Zr2Zn3Sn in Fmmm, No. 69
functional: DFT-r2SCAN
mass density: 7.54 g/cm³